First-principles data

trigonal K$_3$BaMgSi [#164] | r2SCAN meta-GGA | formation energy from the elements: -0.12 eV atom⁻¹